DFT results

rhombohedral NiMg₃Si₂O₈ (R-3m, #166), temperature: 300
functional: r²SCAN+U
four-phonon contribution to the total scattering rate of heat-carrying phonons at 300 K (BTE, r2SCAN+U): 3.0 %
mean free path at which the normalized cumulative κ_ph reaches 0.5 at 300 K in r²SCAN+U BTE calculations: 76.3 nm

rhombohedral MoNaO₂ (R-3m, #166), temperature: 300
functional: r²SCAN+U
four-phonon contribution to the total scattering rate of heat-carrying phonons at 300 K (BTE, r2SCAN+U): 19.4 %
mean free path at which the normalized cumulative κ_ph reaches 0.5 at 300 K in r²SCAN+U BTE calculations: 37.0 nm